Simulation summary

LaB2 (space group P6/mmm) by PET-OMat-S (machine-learned potential) → unit-cell volume (Z = 1) 41.15 Å³, volume per atom 13.72 Å³
rock-salt LaS (space group Fm-3m) by r²SCAN → unit-cell volume 204.4 Å³, number of atoms in the cell 8, volume per atom 25.55 Å³
rutile MnF2 (space group P42/mnm) by r²SCAN → unit-cell volume 78.08 Å³, number of formula units Z 2
HgCd2ZnS3Se (space group Pm) by SevenNet-l3i5 (machine-learned potential) → unit-cell volume 205.7 Å³, number of atoms in the cell 8
PdNiIn2 (space group Fm-3m) by HSE12s → unit-cell volume 260.9 Å³, number of formula units Z 4
SnAgZr (space group P-62m) by N12 → unit-cell volume 182.4 Å³, number of formula units Z 3
Zn4Si (space group I-42m) by LDA → unit-cell volume (Z = 2) 159.7 Å³
La5Mg (space group P4/mmm) by GGA-PBEsol → unit-cell volume 194.9 Å³, number of formula units Z 1
Al4PtLaGe2 (space group R-3m) by SevenNet-l3i5 (machine-learned potential) → unit-cell volume (hexagonal axes, 24 atoms) 498.8 Å³
Y2S2Se (space group Immm) by optB88-vdW → unit-cell volume (Z = 2) 275.1 Å³
PtSnS4 (space group P-4m2) by r²SCAN → unit-cell volume (Z = 4) 529.4 Å³
Ba2TeClF2 (space group Cmmm) by r²SCAN → unit-cell volume 721.9 Å³, number of formula units Z 4
Fe4YGe2 (space group P42/mnm) by r²SCAN → unit-cell volume (Z = 2) 212.7 Å³
RhIr3Mn2Ta2 (space group Fmmm) by r²SCAN (remark: doubtful: it relaxed to a cell whose proportions differ from the given one's by over 8%) → unit-cell volume (Z = 4) 476.1 Å³
Ga2PSb (space group P3m1) by PET-OMAD-S (machine-learned potential) → unit-cell volume 96.21 Å³, number of formula units Z 1
Ge2SSe (space group Pmc21) by rev-vdW-DF2 → unit-cell volume 178.4 Å³, number of atoms in the cell 8